We ran DFT-HSE06 on Mn5CoSi6 (Immm) (remark: not the ground state; doubtful) and found that its volume of the conventional unit cell is 334.9 Å³, its number of formula units Z is 2 and its volume per atom is 13.95 Å³. We ran PET-OMAD-S (machine-learned potential) on AgAl3 (Cmmm) and found that its volume of the conventional unit cell is 130.2 Å³ and its number of formula units Z is 2. We ran DFT-r2SCAN on Y2Pt3Si (P21/m) and found that its volume of the conventional unit cell (Z = 2) is 230.6 Å³ and its volume per atom is 19.22 Å³. When Cd2SeS (Pmn21) is calculated with DFT-r2SCAN, the volume of the conventional unit cell is 217.4 Å³, the number of formula units Z is 2 and the volume per atom is 27.18 Å³. When MgSiN2 (P-6m2) is calculated with DFT (LDA), the volume of the conventional unit cell is 50.40 Å³, the number of formula units Z is 1 and the volume per atom is 12.60 Å³. We ran DFT-PBEsol on In6GaP7 (R3) and found that its volume of the conventional unit cell (hexagonal axes) is 1031 Å³ and its number of atoms in the cell is 42. When BaSbSi (P-6m2) is calculated with DFT-PBEsol, the volume of the conventional unit cell is 91.51 Å³ and the number of formula units Z is 1. We ran PET-OMat-S (machine-learned potential) on Hf2Ni2AlSb (I-42d) and found that its volume of the conventional unit cell is 433.7 Å³, its number of atoms in the cell is 24 and its volume per atom is 18.07 Å³. When GaAlP2 (P-4m2) is calculated with GFN1-xTB (tight binding), the volume of the conventional unit cell is 87.69 Å³ and the number of formula units Z is 1. We ran DFT-r2SCAN on BiMg4Se2I (I-4) and found that its volume of the conventional unit cell (Z = 2) is 499.5 Å³. When GaN (P63/mmc) is calculated with GFN1-xTB (tight binding), the volume of the conventional unit cell is 45.26 Å³ and the number of atoms in the cell is 4. When ZrBeSi (I41md) is calculated with DFT-r2SCAN, the volume of the conventional unit cell (Z = 4) is 174.8 Å³ and the volume per atom is 14.57 Å³. When Ba3Al2GeSi (Imm2) is calculated with DFT-PBEsol, the volume of the conventional unit cell is 426.7 Å³, the number of formula units Z is 2 and the volume per atom is 30.48 Å³. When NbAsO4 (P-1) is calculated with DFT-r2SCAN, the volume of the conventional unit cell (24 atoms) is 331.0 Å³. When Na2MnGe2Se6 (I4/mcm) is calculated with vdW-DF3-opt2, the volume of the conventional unit cell is 1127 Å³ and the number of formula units Z is 4. We ran SevenNet-0 (machine-learned potential) on Hg2Cd3S3Te2 (Cm) and found that its volume of the conventional unit cell is 605.9 Å³ and its number of formula units Z is 2. We ran MACE-MPA-0+D3(BJ) (machine-learned potential) on LiCuAg6O4 (C2) and found that its volume of the conventional unit cell (24 atoms) is 337.9 Å³. We ran DFT-PBE on rutile FeF2 (P42/mnm) and found that its volume of the conventional unit cell (6 atoms) is 74.77 Å³. When Cd4SeS3 (R3m) is calculated with DFT-HSE06, the volume of the conventional unit cell (hexagonal axes) is 632.2 Å³, the number of formula units Z is 3 and the volume per atom is 26.34 Å³. We ran DFT-PBE on ScTaGa2Si2 (C2) and found that its volume of the conventional unit cell (12 atoms) is 199.8 Å³. We ran PBE+D3(BJ) on GaS (P-6m2) and found that its volume of the conventional unit cell is 173.4 Å³ and its number of formula units Z is 4. When Cd2CoPtN (P4/mmm) is calculated with PET-OMat-S (machine-learned potential), the volume of the conventional unit cell (Z = 1) is 78.50 Å³. We ran DFT-PBEsol on GeWO5 (Pm) and found that its volume of the conventional unit cell (14 atoms) is 158.9 Å³. We ran DFT-r2SCAN on Tb2SiO4Se (Pbcm) and found that its volume of the conventional unit cell is 453.4 Å³, its number of atoms in the cell is 32 and its volume per atom is 14.17 Å³.